[vdW-DF2] Co4N (Pm-3m): total spin moment = 6.27 μB/formula unit
[r2SCAN] Al2SiO5 (R32, #155): magnetic moment = 0.00 μB per formula unit
[r2SCAN] Mo4Al3Ge5 (P3_212, #153): magnetic moment per formula unit = 0.00 μB
[r2SCAN] PbHgF6 (R-3): total spin moment per formula unit = 0.00 μB
[PBE] Cs4CrS5 (Cc, #9): total magnetic moment = 2.0 μB/formula unit
[HSE06] Fe3As (P6_3/mmc, #194): net moment = 8.33 μB per formula unit
[HSE06] La13Bi11O24Se12 (Amm2, #38): net moment per formula unit = 0.00 μB
[r2SCAN] Cr2MnCoP2 (Pmc21): magnetic moment = 0.00 μB per formula unit
[r2SCAN] hypochlorous anhydride (I4_1/amd, #141): total spin moment = 0.00 μB/formula unit
[r²SCAN+rVV10] AlC (P3m1): net magnetic moment = 0.00 μB per formula unit
[HSE06] Rb2Sn2BrF5 (Cm, #8): net magnetic moment = 0.00 μB/formula unit
[PBEsol] RhCo3Zn4 (P4/mmm, #123) (remark: another spin order may be lower): magnetic moment = 2.28 μB/formula unit
[r2SCAN] CaRu3B2 (P6/mmm, #191) (remark: the magnetic order is undecided): net magnetic moment = 1.6 μB per formula unit
[PBE] SrTi2ZrO6 (P4/mmm, #123) (remark: doubtful): net magnetic moment = 0.29 μB/formula unit
[r2SCAN] Hg2RhTaO6 (R-3): magnetic moment = 0.00 μB per formula unit
[r2SCAN] HfPt2ZnSb2 (I-42d, #122): total spin moment = 0.00 μB/formula unit